First-principles data

Crystal & Symmetry & Theory & Remark & Pugh's ratio B/G & Longitudinal sound velocity [km/s] & Speed of sound (transverse waves) [km/s] & Average speed of sound [km/s] & Debye temp. [K] & κ_min [W/mK] \\
\hline
Sr2Pt3In4 & P-62m, #189 & r2SCAN meta-GGA & metallic, and in good metals electrons carry most of the heat & 3.24 & 3.43 & 1.60 & 1.80 & 187 & 0.45 \\
ordered AgGaTe1.5Se0.5 & C2, #5 & r²SCAN+rVV10 & - & 3.01 & 3.54 & 1.70 & 1.91 & 186 & 0.41 \\
potassium magnesium phosphate & P21/c, #14 & r2SCAN meta-GGA & - & 2.18 & 5.68 & 3.03 & 3.39 & 411 & 1.1 \\
BaTm2ZnO5 & Pnma, #62 & r2SCAN meta-GGA & - & 1.97 & 5.36 & 2.95 & 3.29 & 413 & 1.1 \\